{"compound": "hafnium pentatelluride (HfTe5)", "space_group": "Cm", "method": "r2SCAN+rVV10 and r2SCAN", "stiffness matrix element C44 [GPa]": 11.6, "stiffness matrix element C55 [GPa]": 4.6, "stiffness matrix element C66 [GPa]": 28.2, "stiffness matrix element C15 [GPa]": 1.4, "stiffness matrix element C25 [GPa]": 0.1, "stiffness matrix element C35 [GPa]": 1.0}
{"compound": "AgMoF6", "space_group": "P-1", "method": "r2SCAN+U", "stiffness matrix element C45 [GPa]": -1.5, "stiffness matrix element C46 [GPa]": -2.6, "stiffness matrix element C56 [GPa]": -3.5}
{"compound": "DyRhZn", "space_group": "Pnma", "method": "DFT (r2SCAN)", "stiffness matrix element C44 [GPa]": 51.9, "stiffness matrix element C55 [GPa]": 32.6, "stiffness matrix element C66 [GPa]": 32.1}
{"compound": "α-beryllium sulfate", "method": "DFT (r2SCAN)", "stiffness matrix element C11 [GPa]": 88.9, "stiffness matrix element C12 [GPa]": -21.9, "stiffness matrix element C13 [GPa]": 29.8, "stiffness matrix element C33 [GPa]": 103, "stiffness matrix element C44 [GPa]": 39.4, "stiffness matrix element C66 [GPa]": 35.4}
{"compound": "IrP3O9", "space_group": "P-1", "method": "DFT (r2SCAN)", "stiffness matrix element C45 [GPa]": 1.8, "stiffness matrix element C46 [GPa]": -1.8, "stiffness matrix element C56 [GPa]": -9.4}
{"compound": "C36 Laves phase Fe2Sc", "method": "DFT (r2SCAN)", "stiffness matrix element C11 [GPa]": 205, "stiffness matrix element C12 [GPa]": 73.3, "stiffness matrix element C13 [GPa]": 65.0, "stiffness matrix element C33 [GPa]": 215, "stiffness matrix element C44 [GPa]": 52.1}
{"compound": "Pd5B2", "space_group": "C2/c", "method": "DFT (r2SCAN)", "stiffness matrix element C44 [GPa]": 75.4, "stiffness matrix element C55 [GPa]": 64.0, "stiffness matrix element C66 [GPa]": 30.5, "stiffness matrix element C15 [GPa]": 4.8, "stiffness matrix element C25 [GPa]": 0.7, "stiffness matrix element C35 [GPa]": -19.8}
{"compound": "Nb3N2", "space_group": "R-3c", "method": "DFT (r2SCAN)", "stiffness matrix element C11 [GPa]": 467, "stiffness matrix element C12 [GPa]": 182, "stiffness matrix element C13 [GPa]": 214, "stiffness matrix element C33 [GPa]": 434, "stiffness matrix element C44 [GPa]": 132, "stiffness matrix element C14 [GPa]": -24.0}
{"compound": "BaMg2V2O8", "space_group": "I41/acd", "method": "DFT (r2SCAN)", "stiffness matrix element C11 [GPa]": 158, "stiffness matrix element C12 [GPa]": 75.9, "stiffness matrix element C13 [GPa]": 55.5, "stiffness matrix element C33 [GPa]": 149, "stiffness matrix element C44 [GPa]": 62.5, "stiffness matrix element C66 [GPa]": 53.7}
{"compound": "AlAuCuHf", "space_group": "F-43m", "method": "DFT (r2SCAN)", "stiffness matrix element C11 [GPa]": 175, "stiffness matrix element C12 [GPa]": 143, "stiffness matrix element C44 [GPa]": 53.2}
{"compound": "MnKO2", "space_group": "P21/m", "method": "r2SCAN+U", "stiffness matrix element C44 [GPa]": 14.9, "stiffness matrix element C55 [GPa]": 26.7, "stiffness matrix element C66 [GPa]": 16.4, "stiffness matrix element C15 [GPa]": -2.6, "stiffness matrix element C25 [GPa]": 1.9, "stiffness matrix element C35 [GPa]": 11.5}
{"compound": "K2MnV4O12", "space_group": "P21/c", "method": "r2SCAN+U", "stiffness matrix element C44 [GPa]": 24.6, "stiffness matrix element C55 [GPa]": 25.5, "stiffness matrix element C66 [GPa]": 25.0, "stiffness matrix element C15 [GPa]": 12.5, "stiffness matrix element C25 [GPa]": 0.7, "stiffness matrix element C35 [GPa]": 4.2}
{"compound": "NiBi2YO6", "space_group": "R3", "method": "r2SCAN+U", "stiffness matrix element C11 [GPa]": 194, "stiffness matrix element C12 [GPa]": 130, "stiffness matrix element C13 [GPa]": 86.5, "stiffness matrix element C33 [GPa]": 141, "stiffness matrix element C44 [GPa]": 49.8, "stiffness matrix element C14 [GPa]": -3.6}
{"compound": "Rb2SnI2Br4", "space_group": "I4/m", "method": "r2SCAN+rVV10", "stiffness matrix element C11 [GPa]": 25.6, "stiffness matrix element C12 [GPa]": 5.0, "stiffness matrix element C13 [GPa]": 12.1, "stiffness matrix element C33 [GPa]": 23.8, "stiffness matrix element C44 [GPa]": 6.0, "stiffness matrix element C66 [GPa]": 3.8}
{"compound": "NiBF5", "space_group": "C2/c", "method": "r2SCAN+U", "stiffness matrix element C46 [GPa]": -2.9}
{"compound": "AlPtRuSc", "space_group": "F-43m", "method": "DFT (r2SCAN)", "stiffness matrix element C11 [GPa]": 328, "stiffness matrix element C12 [GPa]": 117, "stiffness matrix element C44 [GPa]": 99.8}
{"compound": "SnFe2CrC", "space_group": "C2/m", "method": "DFT (r2SCAN)", "stiffness matrix element C46 [GPa]": 6.9}
{"compound": "MnNaK2O4", "space_group": "Fddd", "method": "r2SCAN+U", "stiffness matrix element C44 [GPa]": 28.8, "stiffness matrix element C55 [GPa]": 28.7, "stiffness matrix element C66 [GPa]": 24.0}
{"compound": "Sn12Pd4Y", "space_group": "Im-3", "method": "DFT (r2SCAN)", "stiffness matrix element C11 [GPa]": 112, "stiffness matrix element C12 [GPa]": 63.5, "stiffness matrix element C44 [GPa]": 9.0}
{"compound": "L12 InPt3", "method": "DFT (r2SCAN)", "stiffness matrix element C11 [GPa]": 285, "stiffness matrix element C12 [GPa]": 187, "stiffness matrix element C44 [GPa]": 83.6}
{"compound": "ZnMg2Ca8", "space_group": "C2/m", "method": "DFT (r2SCAN)", "stiffness matrix element C11 [GPa]": 33.3, "stiffness matrix element C12 [GPa]": 12.7, "stiffness matrix element C13 [GPa]": 18.4, "stiffness matrix element C22 [GPa]": 40.4, "stiffness matrix element C23 [GPa]": 13.6, "stiffness matrix element C33 [GPa]": 35.1}
{"compound": "CuY2Ge4O12", "space_group": "P-1", "method": "DFT (r2SCAN)", "stiffness matrix element C24 [GPa]": -18.6, "stiffness matrix element C25 [GPa]": -8.8, "stiffness matrix element C26 [GPa]": -2.5, "stiffness matrix element C34 [GPa]": -24.6, "stiffness matrix element C35 [GPa]": -10.6, "stiffness matrix element C36 [GPa]": -38.2}
{"compound": "Ba2Nb2O7", "space_group": "Cmc21", "method": "DFT (r2SCAN)", "stiffness matrix element C11 [GPa]": 270, "stiffness matrix element C12 [GPa]": 45.0, "stiffness matrix element C13 [GPa]": 109, "stiffness matrix element C22 [GPa]": 113, "stiffness matrix element C23 [GPa]": 5.9, "stiffness matrix element C33 [GPa]": 104}
{"compound": "Na2PtO2", "space_group": "Immm", "method": "DFT (r2SCAN)", "stiffness matrix element C11 [GPa]": 246, "stiffness matrix element C12 [GPa]": 25.2, "stiffness matrix element C13 [GPa]": 57.5, "stiffness matrix element C22 [GPa]": 140, "stiffness matrix element C23 [GPa]": 33.5, "stiffness matrix element C33 [GPa]": 123}
{"compound": "Nb2MnTe4", "space_group": "C2/m", "method": "DFT (r2SCAN)", "stiffness matrix element C46 [GPa]": 0.3}
{"compound": "FeNi4Ir2", "space_group": "C2/m", "method": "DFT (r2SCAN)", "stiffness matrix element C11 [GPa]": 370, "stiffness matrix element C12 [GPa]": 199, "stiffness matrix element C13 [GPa]": 140, "stiffness matrix element C22 [GPa]": 326, "stiffness matrix element C23 [GPa]": 191, "stiffness matrix element C33 [GPa]": 371}
{"compound": "tin(II) tetrafluoroborate (Sn(BF4)2)", "space_group": "C2/m", "method": "r2SCAN+rVV10", "stiffness matrix element C44 [GPa]": 7.6, "stiffness matrix element C55 [GPa]": 26.8, "stiffness matrix element C66 [GPa]": 6.8, "stiffness matrix element C15 [GPa]": -5.5, "stiffness matrix element C25 [GPa]": -7.3, "stiffness matrix element C35 [GPa]": 0.9}
{"compound": "Rb2Ge2S5", "space_group": "C2/c", "method": "r2SCAN+rVV10", "stiffness matrix element C44 [GPa]": 6.0, "stiffness matrix element C55 [GPa]": 7.5, "stiffness matrix element C66 [GPa]": 10.7, "stiffness matrix element C15 [GPa]": -4.6, "stiffness matrix element C25 [GPa]": -0.3, "stiffness matrix element C35 [GPa]": -4.2}
{"compound": "La3AuC", "space_group": "C2/m", "method": "DFT (r2SCAN)", "stiffness matrix element C44 [GPa]": 16.9, "stiffness matrix element C55 [GPa]": 22.2, "stiffness matrix element C66 [GPa]": 19.2, "stiffness matrix element C15 [GPa]": 3.4, "stiffness matrix element C25 [GPa]": 6.7, "stiffness matrix element C35 [GPa]": 13.5}
{"compound": "AuBi3S5", "space_group": "C2/m", "method": "r2SCAN+rVV10", "stiffness matrix element C11 [GPa]": 56.3, "stiffness matrix element C12 [GPa]": 33.5, "stiffness matrix element C13 [GPa]": 43.8, "stiffness matrix element C22 [GPa]": 81.2, "stiffness matrix element C23 [GPa]": 31.0, "stiffness matrix element C33 [GPa]": 90.4}
{"compound": "Mg16AgAl12", "space_group": "Cm", "method": "DFT (r2SCAN)", "stiffness matrix element C46 [GPa]": -1.5}
{"compound": "Sc2Co2Ge", "space_group": "C2/c", "method": "DFT (r2SCAN)", "stiffness matrix element C11 [GPa]": 197, "stiffness matrix element C12 [GPa]": 79.8, "stiffness matrix element C13 [GPa]": 88.8, "stiffness matrix element C22 [GPa]": 155, "stiffness matrix element C23 [GPa]": 86.6, "stiffness matrix element C33 [GPa]": 186}